Computed values

Task: estimate the PBEsol, an upper bound result for Rb4Bi3SbF16 in P1.
Answer: polar well depth 2.7 meV per atom and ferroelectric switching barrier 10.4 meV per atom